{"compound": "CaCd4O5", "space_group": "I4/m, tetragonal", "method": "r2SCAN", "BTE-calculated LTC along the a axis at 300 K using r2SCAN [W m-1 K-1]": 7.62, "κ_L along b at 300 K (r2SCAN, phonon BTE) [W m-1 K-1]": 7.62, "c-axis lattice thermal conductivity at 300 K from the Boltzmann transport equation with r2SCAN [W m-1 K-1]": 7.23, "phonon mean-free-path at a normalised accumulated thermal conductivity of 0.5 at 300 K (Peierls–Boltzmann equation, r²SCAN) [nm]": 98.3, "direction-averaged phonon thermal conductivity of the isotopically pure crystal at 300 K from the Boltzmann transport equation with r2SCAN [W m-1 K-1]": 7.55, "four-phonon contribution to the total scattering rate of heat-carrying phonons at 300 K (r2SCAN) [%]": 16.1}
{"compound": "Mg2VO3", "space_group": "P-3m1, trigonal", "method": "r2SCAN", "remark": "without scattering by spins", "BTE-calculated LTC along the a axis at 300 K using r2SCAN [W m-1 K-1]": 33.18, "κ_L along b at 300 K (r2SCAN, phonon BTE) [W m-1 K-1]": 33.18, "c-axis lattice thermal conductivity at 300 K from the Boltzmann transport equation with r2SCAN [W m-1 K-1]": 25.15, "direction-averaged phonon thermal conductivity of the isotopically pure crystal at 300 K from the Boltzmann transport equation with r2SCAN [W m-1 K-1]": 32.91, "lattice contribution to the thermal conductivity at 300 K, maximized over direction (Boltzmann equation, r2SCAN functional) [W m-1 K-1]": 33.18}